Simulation summary

[r2SCAN+U+rVV10] Al2TiBr8 (C2/c): isochoric specific heat at 298 K = 0.345 J/(g K)
[r2SCAN+U] Y2AgNiO5 (P3) (remark: the magnetic order is undecided): largest atomic moment = 1.59 μB, size of the spin polarisation at Fermi level = 97 %
[r²SCAN] Ce2PuO6 (P-3m1): electron effective mass = 8.00 m_e
[HSE06] Co2N (Cmmm): calculated band gap = 0.00 eV
[r²SCAN] Cu2ScAlO4 (P-3m1), for T = 600 K: frequency below which heat is carried (50%) = 116 cm-1, frequency below which heat is carried (90%) = 337 cm-1
[r2SCAN+rVV10 with HSE06 band edges] MgH2(110) covered by AuZn(110) (remark: this method failed a lab check: a barrier's change between two metals on one substrate): electron barrier = 1.82 eV, hole barrier = 3.06 eV
[r²SCAN] Ta5Co (C2/m): resistivity times mean free path along worst axis = 22.7 ×10⁻¹⁶ Ω m²
[HSE06] RbRa2Fe2F9 (P1): calculated least direct gap = 4.00 eV, calculated band gap with spin-orbit coupling = 3.96 eV
[r2SCAN+rVV10] Ia-3d Y3Al5O12(110) on F-43m CdS(110): shortest distance across = 2.09 Å
[r2SCAN+rVV10] C10H15N5O2 (P-1): energy above hull = 224 meV/atom, cohesive energy = 4.60 eV/atom, density = 1.45 g/cm³
[PBEsol+DMFT at 600 K with a fixed double counting] K4CaTi4Te9 (P3m1), double counting: fixed, kelvin: 600: magnetic ions' share of the states at the poorer edge of the gap by DMFT, taken as 0 if there is no gap or a wide band sets it = 0.00 %
[r²SCAN] KYP2O6 (C2/c): hole mass (along [10−1]) = 1.9 m_e, hole mass (at 6° from [101]) = 6.6 m_e, hole mass (along b) = 12 m_e